DFT results

Crystal, Symmetry, Functional, Result
Hf₂TaTiCr₈, P4̄m2, DFT-PBEsol, lowest optical phonon frequency at Γ (imaginary shown as negative) 120.4 cm-1
In₃SbSe₂, I4/mmm, DFT-HSE06, lowest optical phonon frequency at Γ (imaginary shown as negative) 14.59 cm-1
Ba₂RhN₂, I4/mmm, DFT-r2SCAN, real permittivity ε′ at 633 nm 11; ε2 at 633 nm 4.7
Ag₈Zn₂Al, C2/m, DFT-r2SCAN, CIE 1976 lightness 90; redness (a*) 6; CIELAB b* 12; C* 13